DFT results

Q: What does r2SCAN with HSE06 band edges give for B on Ge's site in CaMgGe (Pnma)?
A: The (0/-1) thermodynamic transition level above the valence band edge is 0.01 eV and the (0/-1) thermodynamic transition level below the conduction band edge is 0.28 eV.

Task: estimate the DFT-r2SCAN result for ThPSe (P4/nmm).
Answer: wavelength at the reflectance minimum 620 nm and minimum reflectance of the dip 22 %

Q: What does r2SCAN+U and HSE06 give for monoclinic Mg2Mn(PO4)2 (P2_1/c)?
A: The ε∞ is 2.46, the ε0 − ε∞ is 3.34, the refractive index is 1.57, the optical anisotropy Δn is 0.021, the sub-bandgap reflectance is 0.049 and the αel is 12.9 Å³ per formula unit.

Task: estimate the DFT-r2SCAN result for hexagonal FeCoAs (P-62m).
Answer: atomic volume 12.5 A^3/atom

Task: estimate the DFT-r2SCAN result for orthorhombic Ti3NbFe6Sb4 (Cmm2).
Answer: formation energy from the elements -0.17 eV atom⁻¹

Task: estimate the DFT-r2SCAN result for hexagonal Zr2N2Te (P6_3/mmc) (+2% biaxial strain in the (0001) plane).
Answer: minimum optical phonon frequency ω_min at the Γ point (imaginary modes negative) 68.02 cm⁻¹

Q: What does DFT-HSE06 give for NH4H2PO2 (Cmme)?
A: The calculated minimum direct band gap is 6.70 eV and the calculated electronic band gap Eg with SOC included is 6.64 eV.

Task: estimate the DFT-r2SCAN result for Y3CuGeSe7 (P63) (at 600 K).
Answer: a-axis lattice thermal conductivity of a single 100 nm grain 0.72 W/(m K), lattice thermal conductivity along the b axis within a single 100 nm grain 0.72 W/(m K) and lattice contribution to the thermal conductivity along c within one grain of size 100 nm 0.71 W/(m K)